* FeTiB3 (space group Cmcm): r2SCAN meta-GGA closest B–B contact distance 1.74 Å, shortest Fe–B bond length 2.12 Å, shortest Ti–B bond length 2.34 Å
* TaTi3 (space group Imm2): r2SCAN meta-GGA shortest Ti–Ta bond length 2.76 Å, closest Ti–Ti contact distance 2.78 Å
* Al2AuTa (space group P4/mmm): r2SCAN meta-GGA shortest Au–Al bond length 2.79 Å, shortest Ta–Al bond length 2.79 Å
* Yb2Se3O12 (space group P21/c): r2SCAN meta-GGA shortest Se–O bond length 1.63 Å, shortest Yb–O bond length 2.18 Å
* In4KBr5 (space group I4/m): r2SCAN+rVV10 shortest In–Br bond length 3.19 Å, shortest K–Br bond length 3.21 Å
* Nb4Sr5O15 (space group P-3m1): r2SCAN meta-GGA shortest Nb–O bond length 1.85 Å, shortest Sr–O bond length 2.54 Å
* AlCu2Ca2 (space group Immm): r2SCAN meta-GGA shortest Cu–Al bond length 2.54 Å, shortest Ca–Cu bond length 3.08 Å
* B2 thorium monoantimonide: r2SCAN+rVV10 shortest Th–Sb bond length 3.34 Å